Simulation summary

Formula, Space group, System, Method, ⟨dNN⟩ [Å], Geometric slab thickness excluding atomic radii [Å], Shortest interatomic distance [Å]
CaYPt2, "P4/mmm, No. 123", "(110)-oriented surface, 12.2 Å film", r²SCAN, 2.902, 9.977, 2.802